Simulation summary

| Formula | Space group | Functional | Result |
|---|---|---|---|
| Ca2Ag3AsO6 | C2/m | r2SCAN+SOC | intrinsic electrical conductivity divided by the relaxation time at 900 K 0.0017 ×10¹⁸ per Ω m s |
| LaZnSn | P63/mmc | HSE06+SOC | intrinsic electrical conductivity in the a direction divided by the relaxation time at room temperature 83 ×10¹⁸ per Ω m s; intrinsic electrical conductivity in the a direction divided by the relaxation time at 600 K 84 ×10¹⁸ per Ω m s; intrinsic electrical conductivity in the a direction divided by the relaxation time at 900 K 86 ×10¹⁸ per Ω m s; intrinsic electrical conductivity in the c direction divided by the relaxation time at room temperature 44 ×10¹⁸ per Ω m s; intrinsic electrical conductivity in the c direction divided by the relaxation time at 600 K 43 ×10¹⁸ per Ω m s; intrinsic electrical conductivity in the c direction divided by the relaxation time at 900 K 42 ×10¹⁸ per Ω m s |
| rhombohedral Sb2Te3 | R-3m | HSE06+SOC | intrinsic electrical conductivity divided by the relaxation time at 600 K 1.1 ×10¹⁸ per Ω m s; intrinsic electrical conductivity divided by the relaxation time at 900 K 3.1 ×10¹⁸ per Ω m s |
| BaMg2Sn2 | P4/nmm | HSE06+SOC | intrinsic electrical conductivity in the a direction divided by the relaxation time at room temperature 290 ×10¹⁸ per Ω m s; intrinsic electrical conductivity in the a direction divided by the relaxation time at 600 K 290 ×10¹⁸ per Ω m s; intrinsic electrical conductivity in the a direction divided by the relaxation time at 900 K 290 ×10¹⁸ per Ω m s |